First-principles data

At the r²SCAN level, NaPd2Ge2 (space group I4/mmm) shows an electrons per atom (filled shells, Pd 4d) of 9.3, a band centre from the Fermi level (filled shells, Pd 4d) of -3.63 eV, an electrons per atom (filled shells, Ge 4s) of 1.5, a band centre from the Fermi level (filled shells, Ge 4s) of -8.94 eV, an electrons per atom (filled shells, Ge 4p) of 2.8 and a band centre from the Fermi level (filled shells, Ge 4p) of -3.42 eV.
At the r²SCAN level, CsRb(IO3)2 (space group Pm) shows an electrons per atom (filled shells, O 2p) of 5.0 and a band centre from the valence band top (filled shells, O 2p) of -2.15 eV.
According to r²SCAN, Sc2Ti4Ge3C3 (space group C2/c) has an electrons per atom (filled shells, Sc 3d) of 1.8, an electrons per atom (filled shells, Ti 3d) of 2.8, a band centre from the Fermi level (filled shells, Ti 3d) of -2.56 eV, an electrons per atom (filled shells, Ge 4s) of 1.5, a band centre from the Fermi level (filled shells, Ge 4s) of -8.57 eV and an electrons per atom (filled shells, Ge 4p) of 2.9.
At the r²SCAN level, Y2CoNi3P4 (space group P-4m2) shows an electrons per atom (filled shells, P 3p) of 3.7 and a band centre from the Fermi level (filled shells, P 3p) of -4.95 eV.